Y3FeO6 in Cmc21 by r²SCAN+U and HSE06 => square of the largest thickness-shear coupling factor k 0.9 %, largest thin-film piezoelectric coefficient e_31,f 0.28 C/m², maximum energy harvesting figure of merit 0.63 GPa
Ir1 P1 Zr1 in No. 62 by HSE => theoretical VBM–CBM gap 0.00 eV
Bi2 Ca1 S4 in No. 63 by r²SCAN+rVV10 => energy above the hull (EAH) 49 meV/atom, cohesive energy of the solid 3.79 eV per atom, mass per unit volume 5.58 g/cc, energy of formation including the spin-orbit interaction -0.886 eV per atom
C2/m Al2O3(100) on F-43m ZnS(110) by r²SCAN+rVV10 with HSE06 band edges => valence band step from the substrate to the film -1.16 eV, conduction band step from the substrate to the film 2.08 eV
Mo1 Re1 S8 Sn2 in No. 156 by rVV10 (remark: doubtful: differences from other cells or methods may come from unequal k-meshes, smearings or other settings) => lowest zone-center optical phonon frequency (negative if imaginary) -43.51 cm⁻¹
Cs2 F4 O1 Ti1 in No. 63 by r²SCAN => electron band mass 18.00 m₀
ordered HfGe0.5Si0.5 in No. 38 by r²SCAN => principal EFG component V_zz at the Ge site -5.22 ×10²¹ V/m², η_Q(Ge) 0.15, magnitude of e²qQ/h at the Ge site 24.8 MHz, highest Ge NQR frequency 4.12 MHz, principal EFG component V_zz at the Si site -2.24 ×10²¹ V/m², η_Q(Si) 0.25
F8 K6 Pb1 in No. 148 by r²SCAN => theoretical direct band gap with SOC 4.93 eV
B2 Ir2 Y1 in No. 70 by r²SCAN => spectral reflectance R(λ) at 450 nm 42 %, spectral reflectance R(λ) at 550 nm 37 %, spectral reflectance R(λ) at 633 nm 34 %, spectral reflectance R(λ) at 650 nm 34 %
Al2 Mo2 Ta1 W3 in No. 5 by AM05 => electronic density of states near the Fermi level (within about 0.2 eV) 0.310 states/eV per atom
Cs2CaYbAs2 in P-4m2 by r²SCAN+rVV10 => normalized first moment of the occupied As 4s projected density of states about E_F -10.64 eV, number of electrons in occupied 4p states per As atom 4.5, normalized first moment of the occupied As 4p projected density of states about E_F -2.56 eV
O12 Sc2 Se4 Sr1 in No. 2 by r²SCAN with HSE06 band edges => n-type pinning energy below the conduction band minimum 2.71 eV
ordered Rb0.5K1.5Po in No. 115 by GGA-PBEsol => B_0 12 GPa
Pt2Si in Fm-3m by LDA (remark: without LO-TO splitting) => highest phonon wavenumber at q = 0 (without LO–TO splitting) 339 cm⁻¹
Cl8 Ga2 K1 U1 in No. 10 by r²SCAN+rVV10 => theoretical VBM–CBM gap 0.90 eV
Ag4 Sr1 Zn1 in No. 187, +1% biaxial strain in the (0001) plane by r²SCAN => cell volume per atom 21.4 Å3/atom